Simulation summary

* CdBiBa2O6 in R-3: DFT-r2SCAN magnetic moment 0.00 μB/formula unit
* Ni3CdN in Pm-3m: DFT-r2SCAN magnetic moment per formula unit 0.00 μB
* C15 Co2Zr in Fd-3m: HSEsol (remark: in its own antiferromagnetic order) net moment 0.00 μB per formula unit
* Mn2NaKAs2 in P4/nmm: DFT-r2SCAN total magnetic moment 0.00 μB per formula unit